{"formula": "perovskite samarium chromite", "xc": "AM05", "remark": "in its own antiferromagnetic order; 4f moments left out", "magnetic moment [μB/formula unit]": 0.00}
{"formula": "orthorhombic rubidium copper nickel sulfide RbCuNi2S4", "sg": "Cmmm", "xc": "r²SCAN", "magnetic moment [μB per formula unit]": 0.00}
{"formula": "AgSc2Se4", "sg": "Fd-3m", "xc": "r2SCAN+rVV10", "magnetic moment [μB per formula unit]": 0.00}
{"formula": "orthorhombic vanadium tungsten chromium boride VW2CrB6", "sg": "Amm2", "xc": "r²SCAN", "magnetic moment [μB/formula unit]": 0.00}
{"formula": "Cs2MgGeTe2Se2", "sg": "Cc", "xc": "HSE06+D3", "total spin moment [μB per formula unit]": 0.00}
{"formula": "monoclinic intermetallic Sc16MgCo24Ir7", "sg": "C2/m", "xc": "r²SCAN", "remark": "the magnetic order is undecided", "net magnetic moment [μB per formula unit]": 0.00}
{"formula": "Nb2CrBC2", "sg": "Cmcm", "xc": "r²SCAN", "magnetic moment [μB per formula unit]": 0.00}
{"formula": "rhombohedral intermetallic Zr3Ru4In", "sg": "R-3m", "xc": "r²SCAN", "total spin moment [μB/formula unit]": 0.00}